* Mg5In6 (C2/m): r²SCAN cell volume V (Z = 2) 526.7 Å³
* NiCl2 (P-3m1): rev-vdW-DF2 cell volume (3 atoms) 58.02 Å³
* GaSr2GeP (P21/m, no. 11): r²SCAN+rVV10 volume of the conventional unit cell (10 atoms) 280.6 Å³, volume per atom 28.06 Å³
* cobalt nickel silicide Co2NiSi6 (I4/mmm, no. 139): PBE unit cell volume 232.9 Å³, number of atoms in the cell 18, volume per atom 12.94 Å³